| compound | space group | system | theory | remark | result |
|---|---|---|---|---|---|
| monoclinic HfO2 | P21/c | Sn on Hf's site next to interstitial N | PBE0 | N_i can rearrange into a lower defect | binding energy (positive if they attract) (Sn_Hf(0) + N_i(+3) → Sn_Hf–N_i(+3)) 0.42 eV; binding energy (positive if they attract) (Sn_Hf(0) + N_i(+2) → Sn_Hf–N_i(+2)) 0.12 eV; binding energy (positive if they attract) (Sn_Hf(0) + N_i(+1) → Sn_Hf–N_i(+1)) 0.12 eV; binding energy (positive if they attract) (Sn_Hf(0) + N_i(0) → Sn_Hf–N_i(0)) 0.27 eV; binding energy (positive if they attract) (Sn_Hf(0) + N_i(-1) → Sn_Hf–N_i(-1)) 0.32 eV |
| alpha-Al2O3 | R-3c | C on Al's site next to interstitial O | HSE06 | - | binding energy (positive if they attract) (C_Al(+1) + O_i(+1) → C_Al–O_i(+2)) 1.39 eV; binding energy (positive if they attract) (C_Al(+1) + O_i(0) → C_Al–O_i(+1)) 1.05 eV; binding energy (positive if they attract) (C_Al(+1) + O_i(-2) → C_Al–O_i(-1)) 3.61 eV; binding energy (positive if they attract) (C_Al(-1) + O_i(-2) → C_Al–O_i(-3)) 2.50 eV |
| wurtzite AlN | - | Y_Al-Zn_Al associate | PBE0 | - | binding energy (positive if they attract) (Y_Al(0) + Zn_Al(+1) → Y_Al–Zn_Al(+1)) 0.27 eV; binding energy (positive if they attract) (Y_Al(0) + Zn_Al(0) → Y_Al–Zn_Al(0)) 0.22 eV; binding energy (positive if they attract) (Y_Al(0) + Zn_Al(-1) → Y_Al–Zn_Al(-1)) 0.04 eV |
| hexagonal GeO2 | - | Hf_Ge-Y_Ge associate | PBE0 | Hf_Ge–Y_Ge(0) is lower with its parts further apart; Y_Ge can rearrange into a lower defect | binding energy (positive if they attract) (Hf_Ge(0) + Y_Ge(0) → Hf_Ge–Y_Ge(0)) 0.20 eV |